First-principles data

CsNiCl3 [P63/mmc] was studied in r²SCAN, where its unit-cell volume (Z = 2) equals 268.8 Å³ and its volume per atom equals 26.88 Å³.
LiBC [P63/mmc] was studied in HSE06+D3, where its unit-cell volume equals 43.32 Å³ and its number of atoms in the cell equals 6.
Within AM05, CdTe [P63/mmc, no. 194] is found to have a unit-cell volume of 110.3 Å³ and a number of atoms in the cell of 4.
Si2N2O [Cmc21, no. 36] was studied in PBE+D3(BJ), where its unit-cell volume equals 235.5 Å³ and its number of formula units Z equals 4.
Within HSE06, Bi2SeS2 [Pnma] is found to have a unit-cell volume of 542.8 Å³ and a number of atoms in the cell of 20.
CuMn4Ti5 [P4/mmm, no. 123] was studied in PBEsol, where its unit-cell volume (Z = 1) equals 130.0 Å³.
Within r²SCAN+rVV10, Ni3WP4 [C2/m, no. 12] is found to have a unit-cell volume of 410.2 Å³ and a number of atoms in the cell of 32.
BiPtSb [P213, no. 198] was studied in r²SCAN, where its unit-cell volume equals 292.6 Å³, its number of formula units Z equals 4 and its volume per atom equals 24.38 Å³.
Within revTPSS, L21 GaNi2Ti is found to have a unit-cell volume of 195.9 Å³ and a number of atoms in the cell of 16.
Within rev-vdW-DF2, TiHf3Se7Te [P3m1, no. 156] is found to have a unit-cell volume of 296.9 Å³ and a number of formula units Z of 1.
Within HSE06, SnSrSi5N8 [Pmn21, no. 31] is found to have a unit-cell volume (30 atoms) of 364.2 Å³ and a volume per atom of 12.14 Å³.
Within r²SCAN+rVV10, β-KrF2 is found to have a unit-cell volume of 115.0 Å³ and a number of formula units Z of 2.
Within r²SCAN, CuPd2Ti [P4/mmm, no. 123] is found to have a unit-cell volume (Z = 1) of 57.36 Å³ and a volume per atom of 14.34 Å³.
Nb3TaCB3 [R3m, no. 160] was studied in PBE, where its unit-cell volume (hexagonal axes, 24 atoms) equals 287.1 Å³.
Within LDA, ZrSe [P63/mmc] is found to have a unit-cell volume of 75.70 Å³ and a number of formula units Z of 2.
GaCoCuSc [F-43m, no. 216] was studied in PBEsol, where its unit-cell volume equals 216.0 Å³ and its number of formula units Z equals 4.